r2SCAN+rVV10 gives K2CrBr4 [Cmce] a cell volume V of 879.2 Å³ and a number of atoms in the cell of 28.

HSE06 gives trigonal BiAgP2S6 [P312, No. 149] a volume of the conventional unit cell (Z = 1) of 271.9 Å³.

MACE-MPA-0 (machine-learned potential) gives Mg2InO4 [I4/mmm] a volume of the conventional unit cell (14 atoms) of 189.5 Å³.

mBEEF predicts that MoN [P63/mmc] has a unit-cell volume (Z = 4) of 78.93 Å³.

PBEsol gives orthorhombic Cu3Pt6WMo2 [Cmmm, No. 65] a volume of the unit cell (24 atoms) of 338.3 Å³.

r2SCAN predicts that hexagonal Sn2NbTi [P63/mmc, No. 194] has a unit-cell volume (8 atoms) of 160.5 Å³.

PBEsol predicts that In3Ag5S4 [Cm] has a cell volume of 599.4 Å³ and a number of atoms in the cell of 24.

SG4 gives cubic ZnAu3 [Pm-3m, No. 221] a conventional cell volume (Z = 1) of 64.70 Å³.